Formula	Symmetry	Method	Result
ilmenite-type CdO$_3$Ti	-	PET-OMAD-S (machine-learned potential)	volume of the unit cell (hexagonal axes) 351.8 Å³; number of atoms in the cell 30; volume per atom 11.73 Å³
PdZrS2	P3m1	r2SCAN+rVV10	unit cell volume 77.08 Å³; number of atoms in the cell 4; volume per atom 19.27 Å³
Mg-Pt-Zn compound Mg$_3$Pt$_4$Zn	I4/mmm, No. 139	optPBE-vdW	conventional cell volume 250.4 Å³; number of formula units Z 2; volume per atom 15.65 Å³
CuPt-ordered Ga2PAs	R3m	DFT (PBE)	unit-cell volume (hexagonal axes) 267.0 Å³; number of atoms in the cell 12
CNSc	C2/m, No. 12	r2SCAN meta-GGA	conventional cell volume 140.0 Å³; number of formula units Z 4
gamma-AlLiO$_2$	-	r2SCAN+D4	unit cell volume 164.8 Å³; number of formula units Z 4
Ca3BiO6	R-3	OFR2	unit cell volume (hexagonal axes) 439.0 Å³; number of formula units Z 3; volume per atom 14.63 Å³
HfP$_2$ (hafnium phosphide)	P4/nmm, No. 129	r2SCAN meta-GGA	volume of the conventional unit cell (6 atoms) 98.64 Å³
NaAgO	F-43m	SevenNet-0 (machine-learned potential)	unit cell volume (Z = 4) 185.4 Å³; volume per atom 15.45 Å³
HfSe$_4$Si	I4$_1$/a, No. 88	r2SCAN meta-GGA	volume of the conventional unit cell 526.4 Å³; number of atoms in the cell 24; volume per atom 21.93 Å³
Na-Li-Bi compound NaLi$_2$Bi	R3m, No. 160	PET-OMat-S (machine-learned potential)	cell volume (hexagonal axes, Z = 3) 322.7 Å³
Re$_2$CoB$_2$ (rhenium cobalt boride)	P4/mbm, No. 127	r2SCAN meta-GGA	volume of the conventional unit cell 98.92 Å³; number of formula units Z 2; volume per atom 9.892 Å³
Fr2ZnCdSbAs	Cm	r2SCAN meta-GGA	unit cell volume 893.1 Å³; number of atoms in the cell 24
Co$_{11}$Pb$_3$Si$_2$ (cobalt lead silicide)	P4/mmm, No. 123	DFT (PBEsol)	unit cell volume (Z = 1) 200.4 Å³
WMoSi4C6	P3m1	HSE12s	volume of the conventional unit cell 132.1 Å³; number of atoms in the cell 12
CaVO$_3$ (calcium vanadium oxide)	R$\bar{3}$c, No. 167	r2SCAN meta-GGA	unit-cell volume (hexagonal axes, 30 atoms) 317.8 Å³